Calculated properties

X2-O5Sc2Si, compare: mixture by RPBE against the same mixture relaxed again => ΔE_RPBE vs. competing-phase mixture 7 meV per atom
C4Ti9 (P31m, no. 157), compare: mixture by RPBE against the same mixture relaxed again => ΔE_RPBE vs. competing-phase mixture 48 meV per atom